DFT results

Ba₂AmTaO₆ in No. 148 was studied in DFT-r2SCAN, where its unit cell volume (hexagonal axes, 30 atoms) equals 470.7 Å³.

Within DFT-r2SCAN, Ga₃Al₂As₅ in No. 119 is found to have a unit cell volume of 456.2 Å³ and a number of formula units Z of 2.